formula  space group  method  remark  result
γ-In$_{2}$Se$_{3}$  P6$_{1}$  r²SCAN+SOC  -  undoped Seebeck coefficient with scattering by density of states (900 K) -802 μV/K
Sr3Co(CN)3  P63/m  r²SCAN+SOC  The undoped crystal's own electrons and holes change the coefficient by 10 μV/K or more up to 10¹⁸ per cm³ at 900 K, and the second set's often at heavier doping and lower temperature too. Those values hang on the gap, and on giving electrons and holes the same relaxation time. r2SCAN usually makes a gap too narrow. HSE06 gives these bands a gap of 1.68 eV  undoped Seebeck coefficient with scattering by density of states (900 K) -681 μV/K
Bi$_{3}$InS$_{6}$  R3m  HSE06+SOC  -  undoped Seebeck coefficient with scattering by density of states (600 K) -631 μV/K; undoped Seebeck coefficient with scattering by density of states (900 K) -465 μV/K
HoRh3C  Pm-3m  hybrid DFT (HSE06)  -  undoped Seebeck coefficient with scattering by density of states (300 K) 11 μV/K; undoped Seebeck coefficient with scattering by density of states (600 K) 33 μV/K; undoped Seebeck coefficient with scattering by density of states (900 K) 42 μV/K